## tetragonal Ir5Y3B2 in P4/mbm
r2SCAN results
Y 4d orbital occupancy per atom: 2.1
DOS-weighted average of E − EF over occupied Y 4d states: -2.80 eV
Ir 5d orbital occupancy per atom: 7.9
DOS-weighted average of E − EF over occupied Ir 5d states: -3.11 eV
B 2p orbital occupancy per atom: 2.5
DOS-weighted average of E − EF over occupied B 2p states: -4.88 eV

## monoclinic ordered CdSnAs0.5P1.5 in C2
r²SCAN+rVV10 and r²SCAN results
C46: 0.1 GPa

## tetragonal CuV2Sb3 in P-4m2
r2SCAN results
Sb 5p orbital occupancy per atom: 3.5
DOS-weighted average of E − EF over occupied Sb 5p states: -3.56 eV

## tetragonal ScCsCl2F2 in P4/mmm
r²SCAN+rVV10 shifted to the HSE06 gap results
long-wavelength refractive index: 1.63
optical permittivity ε_opt: 2.66
589 nm refractive index: 1.65
birefringence Δn at long wavelengths: 0.100
Δn(589 nm): 0.112
constringence: 48

## amorphous Fe66Co11Mo10B13 (at.%)
r2SCAN results
remark: a learned potential made the glass
mass per unit volume: 7.92 g cm⁻³

## Mo/CdZnTe2 (001) Schottky contact
r²SCAN with HSE06 band edges results
remark: this method failed a lab check: a barrier's change between two contacts on one III–V crystal; this method failed a lab check: a barrier's change between two nitrides or other such compounds on Si or Ge
n-type Schottky barrier height: 0.914 eV
p-type Schottky barrier height: 0.563 eV

## orthorhombic PtCdPb2O6 in Cmmm
r2SCAN results
bare Drude plasma energy: 1.66 eV
lowest of the three principal unscreened plasma energies: 1.13 eV
solar energy absorption of an opaque layer: 76 %
T_lum (film thickness 10 nm): 65 %
hyperbolic window width: 0.14 eV
absorptive part ε2 of the interband dielectric function averaged from 800 to 2500 nm: 5.1

## hexagonal Ga3Pd2RhHf3 in P-6
r2SCAN results
theoretical band-gap energy (incl. SOC): 0.00 eV

## CoPt2O6 in P-31m
r²SCAN+U results
N(EF): 0.19 per eV per atom

## tetragonal HfMnCu2S4 in I-42m, 300 K
r2SCAN results
phonon frequency below which 50% of the heat is carried: 34 cm-1
phonon frequency below which 90% of the heat is carried: 64 cm-1

## orthorhombic PdSi2 in Pnnm
PBEsol results
remark: without LO-TO splitting
top zone-centre optical mode: 435 cm-1

## Sr5Fe4MoO15 in C2/m
r²SCAN+U results
E_hull: 11 meV per atom
theoretical density: 5.56 g cm⁻³